Computed values

Q: What does GGA-PBEsol give for Sc2TiPt3 (space group P4/mmm)?
A: The unit cell volume is 100.5 Å³ and the number of formula units Z is 1.

Task: estimate the r²SCAN result for hexagonal NbNiZn (space group P-62m, no. 189).
Answer: cell volume V (9 atoms) 123.7 Å³ and volume per atom 13.74 Å³